First-principles data

compound & symmetry & method & result \\
\hline
beta-Al$_2$TiO$_5$ & Cmcm & r2SCAN & volume of the conventional unit cell (32 atoms) 324.2 Å³ \\
orthorhombic Ti$_3$ZnC & Cmcm & r2SCAN & conventional cell volume 280.4 Å³; number of formula units Z 4 \\
tetragonal LaNiSb$_2$ & P4/nmm & r2SCAN & cell volume V (Z = 2) 197.4 Å³ \\
monoclinic BiSnBS$_4$ & P2$_1$ & r²SCAN+rVV10 & cell volume V (Z = 2) 325.8 Å³; volume per atom 23.27 Å³ \\